DFT results

orthorhombic Al4N3P (Amm2) by DFT (PBEsol) (remark: without LO-TO splitting) → highest optical phonon frequency at Γ 662 cm-1
monoclinic Co3N22H8 (P2_1/c) by hybrid DFT (HSE06) → theoretical smallest direct gap 3.62 eV
Ba2NdFeO6 (Fm-3m) by r2SCAN+U (remark: 4f moments left out) → maximum local magnetic moment 2.77 μ_B, volume magnetization μ0M 0.00 T, energy change from FM to the most stable non-FM ordering -8 meV per magnetic atom
rhombohedral Sc2CF2 (R-3m), isolated sheet, number of layers: 1 by HSE06+BSE → binding energy of the lowest Q = 0 exciton 0.842 eV, lowest bright exciton energy 1.499 eV
tetragonal K2HgO2(001) with a cubic ZrRu(110) overlayer by r2SCAN+rVV10 (remark: this method failed a lab check: work of separation) → work of separation W_sep 1.63 J/m²
triclinic C32H24Br4N8O10Zn (P-1) by r2SCAN+rVV10 → first-neighbor distance r(O–H) 0.97 Å, first-neighbor distance r(C–H) 1.08 Å, first-neighbor distance r(C–O) 1.24 Å, first-neighbor distance r(C–N) 1.30 Å, smallest carbon–carbon separation d_min 1.38 Å, first-neighbor distance r(C–Br) 1.89 Å
hexagonal Pd6ScGe2 (P-62m) by r2SCAN-L → ΔEf -0.51 eV atom⁻¹
CaCu2GaF8 (C2/m), (11-1) surface, ending in half a plane of Ca over F by DFT (r2SCAN) → surface energy per unit area 0.51 J/m²
monoclinic W2AmKO8 (C2/m) by DFT (r2SCAN) → potassium 3p occupation number per atom 6.0, potassium 3p band centre (filled states only, valence band top at zero) -12.79 eV, americium 6d occupation number per atom 1.0, americium 6d band centre (filled states only, valence band top at zero) -4.74 eV, americium 5f occupation number per atom 6.2, americium 5f band centre (filled states only, valence band top at zero) -0.44 eV
tetragonal Cd2TeS (P-4m2) by r2SCAN + spin-orbit coupling (remark: The undoped crystal's own electrons and holes change the coefficient by 10 μV/K or more up to 10¹⁸ per cm³ at 900 K, and the second set's often at heavier doping and lower temperature too. Those values hang on the gap, and on giving electrons and holes the same relaxation time. r2SCAN usually makes a gap too narrow. HSE06 gives these bands a gap of 1.15 eV) → intrinsic electron or hole concentration at 600 K 6.3e+15 per cm³, intrinsic electron or hole concentration at 900 K 1.7e+17 per cm³
rhombohedral Zr3N (R-3c) by MACE-MPA-0 (machine-learned potential) → lowest zone-centre optic mode frequency (negative when imaginary) 91.37 cm-1
monoclinic GdKP4O12 (C2/c) by DFT (r2SCAN) → on-site magnetic moment m_Gd 6.89 μ_B